{"formula": "CsVBr3", "sg": "#194", "xc": "r2SCAN+U+rVV10", "distance to the convex hull [meV/atom]": 0.0, "ρ [g/cm3]": 4.54}
{"formula": "Bi2NiGaO6", "sg": "R3", "xc": "r2SCAN+U", "absolute local spin moment on Ni including SOC [μ_B]": 1.69}
{"formula": "Pb2ReO5", "sg": "P2/c", "xc": "DFT-HSE06", "magnitude of the largest Re magnetic moment within atomic spheres [μ_B]": 0.38}
{"formula": "LaZn3Si2", "sg": "#12", "xc": "DFT-r2SCAN", "elastic constant C11 [GPa]": 120, "elastic constant C12 [GPa]": 58.7, "elastic constant C13 [GPa]": 66.5, "elastic constant C22 [GPa]": 123, "elastic constant C23 [GPa]": 50.1, "elastic constant C33 [GPa]": 123}
{"formula": "KNa2NpO4", "sg": "#69", "case": "237Np Mössbauer spectrum", "xc": "DFT-r2SCAN", "Np Mössbauer shift δ (w.r.t. NpAl2) [mm/s]": -33}
{"formula": "K2BaRhO4", "sg": "#119", "xc": "DFT-r2SCAN", "nearest-neighbour Rh–O distance [Å]": 1.90, "nearest-neighbour K–O distance [Å]": 2.56, "nearest-neighbour Ba–O distance [Å]": 2.85}
{"formula": "Gd3Co2Ge4", "sg": "#12", "xc": "DFT-r2SCAN", "remark": "metallic, and in good metals electrons carry most of the heat", "K/μ": 1.63, "speed of sound (longitudinal) [km/s]": 4.51, "transverse speed of sound [km/s]": 2.62, "Debye sound velocity v_D [km/s]": 2.91, "T_Debye [K]": 323, "minimum lattice thermal conductivity κ_min [W m⁻¹ K⁻¹]": 0.76}
{"formula": "yttrium monocarbide", "sg": "#216", "xc": "HISS+SOC", "theoretical bandgap energy [eV]": 0.00}
{"formula": "C4H10Cl2S2Zn", "sg": "#14", "xc": "r2SCAN+rVV10 shifted to the HSE06 gap", "absorption threshold for vertical transitions at α = 1 μm⁻¹ [eV]": 6.10, "theoretical blueshift of the absorption onset from the bandgap [eV]": 0.04, "absorption threshold for vertical transitions at α = 10 μm⁻¹ [eV]": 6.50, "absorption coefficient at 589 nm from direct transitions [per μm]": 0.00, "ideal solar cell efficiency for a 0.5 μm thick absorber with direct absorption only [%]": 0.0}
{"formula": "K2MnP2S7", "sg": "#2", "xc": "r2SCAN+rVV10", "average electron effective mass [m0]": 2.20}
{"formula": "triiron aluminide", "case": "(10-10)-oriented film, ~9 Å slab cut parallel to {10-10} of the hexagonal parent structure, with Ru occupying the outermost Fe sites", "xc": "PBEsol+DMFT", "largest paramagnetic-state d-shell local moment at long times [μ_B]": 1.721, "max. instantaneous d moment [μ_B]": 2.313}
{"formula": "CsKMgPb", "sg": "#11", "xc": "PET-MAD-S 1.6 (machine-learned potential)", "bulk modulus K [GPa]": 11}